{"formula": "VMoRu2", "sg": "P4/mmm", "xc": "DFT-r2SCAN", "product of resistivity and electron mean free path along the least favourable axis [×10⁻¹⁶ Ω m²]": 20.1}
{"formula": "Sn4Co", "sg": "I41/acd", "xc": "DFT-r2SCAN", "orbital-resolved DOS at E_F for Co 3d (eV⁻¹ per Co atom)": 0.62, "orbital-resolved DOS at E_F for Sn 5s (eV⁻¹ per Sn atom)": 0.075, "orbital-resolved DOS at E_F for Sn 5p (eV⁻¹ per Sn atom)": 0.22}
{"formula": "Zn3CuPt4", "sg": "I4/mmm", "case": "+3% (110) biaxial strain, out-of-plane dimension fixed", "xc": "DFT-r2SCAN", "electronic density of states near the Fermi level (within about 0.2 eV) [states/eV per atom]": 0.276, "⟨σ_∥⟩ (tension positive) [GPa]": 11.33}
{"formula": "C14H14Cl2N4Zn", "sg": "P21", "case": "vacant hydrogen site, 2a (0.35, 0.9, 0.86)", "xc": "r²SCAN+rVV10 with HSE06 band edges", "remark": "further charges may be stable", "transition level ε(+1/0) measured from the VBM [eV]": 2.43, "transition level ε(+1/0) measured down from the CBM [eV]": 2.85, "transition level ε(0/-1) measured from the VBM [eV]": 3.16, "transition level ε(0/-1) measured down from the CBM [eV]": 2.12}
{"formula": "Pd5Si3", "sg": "Pbam", "xc": "DFT-r2SCAN", "Fermi velocity (RMS average) [10⁵ m/s]": 5.21, "intraband plasma frequency for a-axis polarisation [eV]": 4.37, "ħω_p,b [eV]": 4.20, "plasma energy along the c direction [eV]": 4.37}
{"formula": "FeN", "sg": "F-43m", "case": "double counting: fixed, bands: pbesol, kelvin: 600", "xc": "PBEsol+DMFT at 600 K with a fixed double counting", "relative DMFT spectral weight of the magnetic ions at the poorer gap edge (taken as 0 for no gap or a gap set by a wide band) [%]": 0.00}
{"formula": "PuGeOSe2", "sg": "P21/m", "xc": "DFT-r2SCAN", "Pu local moment [μB]": 4.01, "O local moment [μB]": -0.05}
{"formula": "NiZnSn", "sg": "P4/nmm", "xc": "DFT-r2SCAN", "lightness in the CIE L*a*b* color space": 75, "redness (a*)": 4, "CIE 1976 b* coordinate": 2, "CIELAB chroma C*": 5}
{"formula": "In9Au2La3", "sg": "Immm", "xc": "DFT-r2SCAN", "ε′(633 nm)": -4.4, "imaginary part of the relative permittivity at 633 nm": 26}
{"formula": "V4Bi6SrO20", "sg": "P-1", "xc": "r²SCAN shifted to the HSE06 gap", "refractive index in the long-wavelength limit": 2.21, "high-frequency relative permittivity": 4.88, "index of refraction n for 589 nm light": 2.29, "birefringence in the long-wavelength limit": 0.064, "birefringence at a wavelength of 589 nm": 0.076, "Abbe number": 21}
{"formula": "Mg3Au2In", "sg": "P4/mmm", "xc": "DFT-r2SCAN", "optical reflectivity R at 450 nm [%]": 80, "optical reflectivity R at 550 nm [%]": 86, "optical reflectivity R at 633 nm [%]": 89, "optical reflectivity R at 650 nm [%]": 90}
{"formula": "β-yttrium disilicate (1 3 2)", "xc": "DFT-r2SCAN", "γ_surf [J/m^2]": 1.25}
{"formula": "CdKPO4", "sg": "I-4", "xc": "MACE-MPA-0+D3(BJ) (machine-learned potential)", "formation energy [eV per atom]": -2.17}
{"formula": "ZnTiZrHf", "sg": "P4mm", "xc": "DFT-r2SCAN", "electronic density of states N(E_F) with SO coupling [per eV per atom]": 0.91, "cohesive energy including spin-orbit coupling [eV per atom]": 4.55}
{"formula": "Mg6GeO8", "sg": "Fm-3m", "case": "n-type carriers", "xc": "HSE06 + SOC", "S (600 K, doping 1e+18 cm⁻³) [uV/K]": -455, "S (600 K, doping 1e+19 cm⁻³) [uV/K]": -261, "S (600 K, doping 1e+20 cm⁻³) [uV/K]": -97}
{"formula": "C6H18SSi2", "sg": "C2/c", "xc": "r²SCAN+rVV10", "stiffness coefficient c11 [GPa]": 16.1, "stiffness coefficient c12 [GPa]": 5.1, "stiffness coefficient c13 [GPa]": 6.0, "stiffness coefficient c22 [GPa]": 15.6, "stiffness coefficient c23 [GPa]": 1.5, "stiffness coefficient c33 [GPa]": 11.2}